| formula | space group | theory | spin moment of cobalt [μB] | experiment |
|---|---|---|---|---|
| Co$_4$Nb$_2$O$_9$ | P$\bar{3}$c1 | r2SCAN | 2.54 | ordered moment = 3 μB (for Co, approximate, neutron diffraction) |
| CoGa$_2$O$_4$ | Imma | PBE0 | 2.60 | - |